Q: What does r2SCAN+rVV10 give for TaSeBr (C2/m, no. 12)?
A: The ε_2^inter(0.5 eV) is 18, the ε_2^inter(0.75 eV) is 17, the ε_2^inter(1 eV) is 4.8, the ε_2^inter(1.25 eV) is 2.0, the ε_2^inter(1.5 eV) is 0.90 and the ε_2^inter(2 eV) is 3.7.

Q: What does r2SCAN give for MnZn₂ (I4₁/amd, no. 141)?
A: The ε_2^inter(0.5 eV) is 73, the ε_2^inter(0.75 eV) is 50, the ε_2^inter(1 eV) is 35, the ε_2^inter(1.25 eV) is 30, the ε_2^inter(1.5 eV) is 31 and the ε_2^inter(2 eV) is 22.

Q: What does r2SCAN give for CaYGa (P63/mmc)?
A: The ε_2^inter(0.5 eV) is 18, the ε_2^inter(0.75 eV) is 23, the ε_2^inter(1 eV) is 27, the ε_2^inter(1.25 eV) is 27, the ε_2^inter(1.5 eV) is 39 and the ε_2^inter(2 eV) is 20.

Q: What does r2SCAN give for MgPd₅Au₆ (Cmmm, no. 65)?
A: The ε_2^inter(3 eV) is 11 and the ε_2^inter(5 eV) is 5.0.

Q: What does r2SCAN give for Ni₃Pd (I4/mmm, no. 139)?
A: The ε_2^inter(0.5 eV) is 45, the ε_2^inter(0.75 eV) is 34, the ε_2^inter(1 eV) is 32, the ε_2^inter(1.25 eV) is 36, the ε_2^inter(1.5 eV) is 30 and the ε_2^inter(2 eV) is 22.

Q: What does r2SCAN give for Y2Cu3Ga5 (Ibam)?
A: The ε_2^inter(0.5 eV) is 65, the ε_2^inter(0.75 eV) is 37, the ε_2^inter(1 eV) is 24, the ε_2^inter(1.25 eV) is 20, the ε_2^inter(1.5 eV) is 17 and the ε_2^inter(2 eV) is 15.

Q: What does r2SCAN give for Ti₂V₂Zn (I4/mmm, no. 139)?
A: The ε_2^inter(0.5 eV) is 60, the ε_2^inter(0.75 eV) is 37, the ε_2^inter(1 eV) is 33, the ε_2^inter(1.25 eV) is 31, the ε_2^inter(1.5 eV) is 26 and the ε_2^inter(2 eV) is 22.

Q: What does r2SCAN give for Sr₂Pt₂ZnAl (Ibam, no. 72)?
A: The ε_2^inter(3 eV) is 9.0 and the ε_2^inter(5 eV) is 3.7.

Q: What does r2SCAN give for Ni₅Ru (Cmmm, no. 65)?
A: The ε_2^inter(3 eV) is 15 and the ε_2^inter(5 eV) is 4.7.

Q: What does r2SCAN give for Pt₅Ag₂ZnB₂ (P4/mbm, no. 127)?
A: The ε_2^inter(3 eV) is 11 and the ε_2^inter(5 eV) is 7.3.

Task: estimate the r2SCAN result for LiAg₅Cl₈ (I4̄, no. 82).
Answer: ε_2^inter(3 eV) 0.22 and ε_2^inter(5 eV) 1.4

Q: What does r2SCAN give for Sr₃Rh₂ (Cmmm, no. 65)?
A: The ε_2^inter(3 eV) is 7.3 and the ε_2^inter(5 eV) is 3.0.